Calculated properties

Pt3Cu2 (R-3m) was studied in r2SCAN, where its EFG tensor eigenvalue Vzz for Cu equals -2.08 ×10²¹ V/m², its EFG asymmetry (Cu) equals 0.00, its unsigned quadrupole coupling constant (QCC) of Cu equals 11.0 MHz and its max. NQR freq. (Cu) equals 5.52 MHz.
Pd8Cu2Bi (C2/m) was studied in r2SCAN, where its EFG tensor eigenvalue Vzz for Cu equals -0.72 ×10²¹ V/m², its EFG asymmetry (Cu) equals 0.30, its unsigned quadrupole coupling constant (QCC) of Cu equals 3.83 MHz, its max. NQR freq. (Cu) equals 1.94 MHz, its EFG tensor eigenvalue Vzz for Bi equals -14.5 ×10²¹ V/m² and its EFG asymmetry (Bi) equals 0.64.
Sr2Au4In3Bi (P-4m2) was studied in r2SCAN, where its EFG tensor eigenvalue Vzz for Sr equals 1.31 ×10²¹ V/m², its EFG asymmetry (Sr) equals 0.90, its unsigned quadrupole coupling constant (QCC) of Sr equals 9.69 MHz, its max. NQR freq. (Sr) equals 1.50 MHz, its EFG tensor eigenvalue Vzz for Bi equals -26.0 ×10²¹ V/m² and its EFG asymmetry (Bi) equals 0.00.
AgAu4In (C2/m) was studied in r2SCAN, where its EFG tensor eigenvalue Vzz for Ag equals 3.26 ×10²¹ V/m², its EFG asymmetry (Ag) equals 0.27, its EFG tensor eigenvalue Vzz for In equals -0.87 ×10²¹ V/m², its unsigned quadrupole coupling constant (QCC) of In equals 16.3 MHz and its max. NQR freq. (In) equals 2.71 MHz.
KCaBiF6 (P-6) was studied in r2SCAN, where its EFG tensor eigenvalue Vzz for K equals 3.30 ×10²¹ V/m², its EFG asymmetry (K) equals 0.00, its unsigned quadrupole coupling constant (QCC) of K equals 4.80 MHz, its max. NQR freq. (K) equals 2.40 MHz, its EFG tensor eigenvalue Vzz for Ca equals -3.23 ×10²¹ V/m² and its EFG asymmetry (Ca) equals 0.00.
Rb2Ag2SnTe4 (Fmm2) was studied in r2SCAN+rVV10, where its EFG tensor eigenvalue Vzz for Rb equals 4.18 ×10²¹ V/m², its EFG asymmetry (Rb) equals 0.18, its unsigned quadrupole coupling constant (QCC) of Rb equals 13.5 MHz, its max. NQR freq. (Rb) equals 6.79 MHz, its EFG tensor eigenvalue Vzz for Ag equals -3.49 ×10²¹ V/m² and its EFG asymmetry (Ag) equals 0.19.
LiCo(SO4)(OH) (P2_1/c) was studied in r2SCAN+U, where its EFG tensor eigenvalue Vzz for S equals 1.17 ×10²¹ V/m², its EFG asymmetry (S) equals 0.67, its unsigned quadrupole coupling constant (QCC) of S equals 1.97 MHz and its max. NQR freq. (S) equals 1.06 MHz.
Li3Mn2TaS6 (C2/m) was studied in r2SCAN, where its EFG tensor eigenvalue Vzz for Mn equals 0.38 ×10²¹ V/m², its EFG asymmetry (Mn) equals 0.63, its unsigned quadrupole coupling constant (QCC) of Mn equals 2.99 MHz, its max. NQR freq. (Mn) equals 0.842 MHz, its EFG tensor eigenvalue Vzz for Ta equals -1.63 ×10²¹ V/m² and its EFG asymmetry (Ta) equals 0.68.
Within r2SCAN, YRh2GeSi (I4mm) is found to have an EFG tensor eigenvalue Vzz for Y of -3.22 ×10²¹ V/m², an EFG asymmetry (Y) of 0.00, an EFG tensor eigenvalue Vzz for Rh of -1.69 ×10²¹ V/m², an EFG asymmetry (Rh) of 0.52, an EFG tensor eigenvalue Vzz for Ge of 1.61 ×10²¹ V/m² and an EFG asymmetry (Ge) of 0.00.
SrMgSF2 (P4mm) was studied in r2SCAN, where its EFG tensor eigenvalue Vzz for F equals 4.43 ×10²¹ V/m² and its EFG asymmetry (F) equals 0.04.
Within r2SCAN, FeAsP (P2_1/c) is found to have an EFG tensor eigenvalue Vzz for P of -8.24 ×10²¹ V/m² and an EFG asymmetry (P) of 0.38.
Tl2InI5 (Cm) was studied in r2SCAN+rVV10, where its EFG tensor eigenvalue Vzz for In equals 3.73 ×10²¹ V/m², its EFG asymmetry (In) equals 0.13, its unsigned quadrupole coupling constant (QCC) of In equals 69.6 MHz and its max. NQR freq. (In) equals 11.6 MHz.
Within r2SCAN+rVV10, CsZnPuSe3 (Cmcm) is found to have an EFG tensor eigenvalue Vzz for Cs of 4.44 ×10²¹ V/m², an EFG asymmetry (Cs) of 0.65, an unsigned quadrupole coupling constant (QCC) of Cs of 0.369 MHz, a max. NQR freq. (Cs) of 0.075 MHz, an EFG tensor eigenvalue Vzz for Zn of -4.08 ×10²¹ V/m² and an EFG asymmetry (Zn) of 0.16.
LaYIn2 (Pmmm) was studied in r2SCAN, where its EFG tensor eigenvalue Vzz for In equals -11.0 ×10²¹ V/m², its EFG asymmetry (In) equals 0.19, its unsigned quadrupole coupling constant (QCC) of In equals 206 MHz and its max. NQR freq. (In) equals 34.2 MHz.
Ca2Ag4Ga5 (Immm) was studied in r2SCAN, where its EFG tensor eigenvalue Vzz for Ca equals 1.88 ×10²¹ V/m², its EFG asymmetry (Ca) equals 0.23, its unsigned quadrupole coupling constant (QCC) of Ca equals 1.85 MHz, its max. NQR freq. (Ca) equals 0.395 MHz, its EFG tensor eigenvalue Vzz for Ag equals -5.96 ×10²¹ V/m² and its EFG asymmetry (Ag) equals 0.19.
Sc2ZrZn5 (I4/mmm) was studied in r2SCAN, where its EFG tensor eigenvalue Vzz for Sc equals -0.03 ×10²¹ V/m², its EFG tensor eigenvalue Vzz for Zr equals -3.81 ×10²¹ V/m², its EFG asymmetry (Zr) equals 0.00, its unsigned quadrupole coupling constant (QCC) of Zr equals 16.2 MHz and its max. NQR freq. (Zr) equals 4.86 MHz.